* MnNi5 [Cmmm, orthorhombic]: LDA (remark: doubtful: it includes the strain energy of another functional's geometry) ΔHf 0.00 eV/atom
* Cd7ZnTe8 [F-43m, cubic], point defect Te_Zn: DD-RSH-CAM double donor level (2+/1+) above Ev 0.21 eV, double donor level (2+/1+) below Ec 1.80 eV, donor level (1+/0) above Ev 0.55 eV, donor level (1+/0) below Ec 1.47 eV, acceptor level (0/1-) above Ev 1.56 eV, acceptor level (0/1-) below Ec 0.46 eV